Calculated properties

r2SCAN+SOC gives Sn2Zr3S8 (space group #12) (remark: The undoped crystal's own electrons and holes change the coefficient by 10 μV/K or more up to 10¹⁸ per cm³ at 600 K and up to 10¹⁹ at 900 K, and the second set's often at heavier doping and lower temperature too. Those values hang on the gap, and on giving electrons and holes the same relaxation time. r2SCAN usually makes a gap too narrow. HSE06 gives these bands a gap of 1.03 eV) a thermoelectric power of the undoped crystal at 600 K with density-of-states scattering of -38 μV K⁻¹ and a thermoelectric power of the undoped crystal at 900 K with density-of-states scattering of 49 μV K⁻¹.
r2SCAN+rVV10 predicts that CsNaMg2Sb2 (space group P4mm) has a calculated bandgap of 1.2 eV.
PBEsol+SOC predicts that 1T-TiTe2 has a superconducting gap parameter Δ of 0.018 meV, a London penetration depth λL of 70 nm, a coherence length of 3800 nm, a renormalized Sommerfeld coefficient γ0(1 + λep) of 5.1 mJ/(K² mol of formula units), a density of states at the Fermi level for both spins of 0.53 per eV per atom and a Drude plasma frequency of 3.3 eV.
r2SCAN+rVV10 predicts that Cs2LiScCl6 (space group R-3m) has a bulk elastic modulus of 24 GPa.
r2SCAN with HSE06 band edges gives an In substitutional on Ga (InGa) in zinc-blende GaAs (in the growth environment that most promotes this defect) a formation energy at the VBM for charge state 0 of 0.19 eV.
r2SCAN+SOC gives n-type carriers in Ga2Sr3N4 (space group #15) a S at carrier concentration 1e+18 cm⁻³ and T = 300 K of -316 μV K⁻¹, a S at carrier concentration 1e+19 cm⁻³ and T = 300 K of -138 μV K⁻¹ and a S at carrier concentration 1e+20 cm⁻³ and T = 300 K of -38 μV K⁻¹.
r²SCAN gives Cr2MnSe3S (space group #8) a ΔEf of -0.9 eV per atom.
PET-OMat-S (machine-learned potential) gives PdAuSb (space group #216) a mean atomic volume of 22 A^3/atom.
LDA predicts that Ir4Mn5 (space group #139) (remark: not the ground state; doubtful) has a DOS near EF (about ±0.2 eV) of 0.978 states/eV per atom, a degree of spin polarisation around EF of 6.65 % and a largest local spin magnetic moment μ_spin of 2.260 μ_B.
HSEsol+SOC predicts that the (101) surface of MgTaN2 (space group I41/amd) (7.7 Å film) has a DOS near EF (about ±0.2 eV) of 0.114 states/eV per atom.
r²SCAN predicts that YInP2O8 (space group #119) (T = 600 K) has a frequency at 50% cumulative lattice thermal conductivity of 84 cm-1 and a frequency at 90% cumulative lattice thermal conductivity of 268 cm-1.
r2SCAN+rVV10 with HSE06 band edges gives a S antisite on the Mo site (SMo) in 3R-MoSeS (space group #160) a zero-phonon line energy E_ZPL for capture of an electron by the defect with charge 0 of 0.74 eV, a lattice reorganization energy λ (e⁻ capture, initial q = 0) of 0.04 eV, a PL peak position for radiative electron capture by the 0 charge state of 0.70 eV and a luminescence band width at 300 K for capture of an electron by the defect with charge 0 of 0.10 eV.
r2SCAN+rVV10 predicts that amorphous Si58Al42 oxide (remark: a learned potential made the glass) has a high-frequency dielectric constant of 2.30 and an εs of 4.94.
HSE06 gives Ti4AgLaBa2O12 (space group #139) an ε_inf of 5.56, a wavenumber of the lowest optical phonon at the Γ point of -174 cm-1 and an ω_max(Γ) with LO–TO splitting of 779 cm-1.
r2SCAN+rVV10 predicts that CdCs2SiSe4 (space group #70) has a main component Vzz of the EFG tensor at Si of 0.14 ×10²¹ V/m², an asymmetry parameter η of the Si EFG tensor of 0.95, a main component Vzz of the EFG tensor at Se of 23.2 ×10²¹ V/m² and an asymmetry parameter η of the Se EFG tensor of 0.87.
r²SCAN predicts that Al5Ir4Rh (space group #123) has a Fermi-level DOS including spin-orbit effects of 0.19 per eV per atom and a cohesive energy with SOC of 5.92 eV per atom.
HSE06 predicts that NiPt4Fe5 (space group #47) ((001) in-plane biaxial strain of +3.6%, no out-of-plane cell relaxation) has a calculated bandgap of 0.0 eV.
r²SCAN predicts that Rb2HfGe3O9 (space group P63/m) has a hole effective mass mh* in the (001) plane of 10 m0 and a c-axis hole effective mass of 3.2 m0.
r2SCAN+U+rVV10 shifted to the HSE06 gap predicts that TlNiCrCl6 (space group P312) has a photon energy at which the direct absorption coefficient reaches 1 μm⁻¹ of 3.50 eV, a calculated blueshift of the absorption onset from the bandgap of 0.12 eV, a photon energy at which the direct absorption coefficient reaches 10 μm⁻¹ of 3.66 eV, an α_direct at λ = 589 nm of 0.00 per μm and a η_max of an ideal 0.5 μm thick solar cell (direct transitions only) of 1.3 %.
r2SCAN+rVV10 predicts that CrNiTe4 (space group #12) has a ρλ figure of merit along the worst transport axis of 45.7 ×10⁻¹⁶ Ω m².
BEEF-vdW predicts that a neutral H interstitial (H_i) in CoI3 (space group #12) (periodic cell with 32 atoms) has a total magnetic moment per cell of 1.001 μ_B and a largest local spin magnetic moment μ_spin of 0.796 μ_B.
r²SCAN predicts that the (111) surface of AuAg3In8 (space group Pm-3m) (11.4 Å film) has a mean NN distance of 2.835 Å, a height difference between the highest and lowest nuclei in the film of 9.416 Å and a min. internuclear distance of 2.812 Å.
GGA-PBEsol predicts that YGe2TaO8 (space group #119) has a lowest zone-centre optic mode frequency (negative when imaginary) of 81.17 cm-1, an average ε∞ of 4.521, a directionally averaged long-wavelength refractive index of 2.126 and a birefringence n∥ − n⊥ relative to the optic axis of 0.146.
DD-r2SCANH predicts that MgZn5S4Te2 (space group Cm) (on the lattice of CdZn5S4Te2) has a calculated minimum direct band gap of 2.443 eV.